First-principles data

SCAN+rVV10 run on Cu2CoHfSe4 (I-42m) finished: magnetic moment per atom = 0.00 μB per atom
DFT-r2SCAN run on K3FeS3 (P21/c) finished: mean Fe spin moment together with the spin it induces in its surroundings = 4.69 μ_B
DFT-r2SCAN run on Mg2Sn2P3Sb (C2) finished: hole effective mass (harmonic mean over directions) = 0.249 m_e
DFT-r2SCAN run on Cs3OsO5 (Cmcm) finished: mean Bader charge on cesium atoms = 0.87 e, mean Bader charge on osmium atoms = 2.62 e, mean Bader charge on oxygen atoms = -1.05 e